r2SCAN+rVV10 run on non-crystalline Zr-Al-Ta-O (cation ratio Zr:Al:Ta = 47:29:24) (remark: a learned potential made the glass; this method failed its lab check; its conductivities tend to be low) finished: thermal conductivity at 100 K from Allen-Feldman theory = 0.417 W/mK, thermal conductivity at 150 K from Allen-Feldman theory = 0.605 W/mK, thermal conductivity at 200 K from Allen-Feldman theory = 0.746 W/mK, thermal conductivity at 250 K from Allen-Feldman theory = 0.849 W/mK, thermal conductivity at 400 K from Allen-Feldman theory = 1.02 W/mK, thermal conductivity at 500 K from Allen-Feldman theory = 1.08 W/mK
DFT-r2SCAN run on trigonal PtTe2 (P-3m1) finished: phonon energy ħω below which 50% of the resistivity ρ(77 K) arises = 12 meV
DFT-r2SCAN run on triclinic TmWO4Cl (P-1), absolute temperature 600 K finished: upper cut-off frequency enclosing 50% of the integrated spectral thermal conductivity κ(ω) for 100 nm grains = 48 cm-1, upper cut-off frequency enclosing 90% of the integrated spectral thermal conductivity κ(ω) for 100 nm grains = 308 cm-1
DFT-r2SCAN run on NiGeP3 (Cc) finished: CIELAB lightness L* = 73, CIELAB a* = 0.00, CIELAB b* = 3, chroma (C*ab) = 3
r2SCAN+rVV10 with HSE06 band edges run on barium magnesium niobate (11-20)/thulium nitride (100) heterointerface (remark: 4f levels left out) finished: valence band offset ΔEv (positive if lower in the substrate) = -3.42 eV, conduction band offset ΔEc (positive if lower in the substrate) = -0.10 eV
DFT-r2SCAN run on orthorhombic MgPd2Si (Cmcm) finished: ε2 at 0.5 eV excluding the intraband (Drude) term = 42, ε2 at 0.75 eV excluding the intraband (Drude) term = 33, ε2 at 1 eV excluding the intraband (Drude) term = 23, ε2 at 1.25 eV excluding the intraband (Drude) term = 22, ε2 at 1.5 eV excluding the intraband (Drude) term = 24, ε2 at 2 eV excluding the intraband (Drude) term = 18
DFT-r2SCAN run on tetragonal EuInN (P4/nmm) finished: spectral width of the hyperbolic regime = 0.50 eV, mean imaginary dielectric constant ε₂ due to interband transitions at wavelengths of 800 to 2500 nm = 22
r2SCAN shifted to the HSE06 gap run on tetragonal TlBa2Nb3O10 (P4/mmm) finished: refractive index for 589 nm light polarised normal to the c axis = 2.20, refractive index along the c axis at 589 nm = 2.22
r2SCAN+U and HSE06 run on monoclinic MnScF7 (P21) finished: frequency of the highest polar LO mode = 768 cm-1
r2SCAN+rVV10 with HSE06 band edges run on HfSiS(001)/CaPtO3(110) Schottky contact (remark: this method failed a lab check: a barrier's change between two metals on one substrate) finished: Schottky barrier to the conduction band = 2.02 eV, Schottky barrier to the valence band = 1.09 eV
CHGNet 0.3.0 (machine-learned potential) run on D022 VNi3, +1.6% axial strain in the [001] direction finished: elastic strain energy = 0.536 meV atom⁻¹, uniaxial stress (tension positive) = 1.013 GPa
DFT-r2SCAN run on tetragonal Ca2Ir3InGa4 (P-4m2) finished: N(EF) with SOC = 0.41 per eV per atom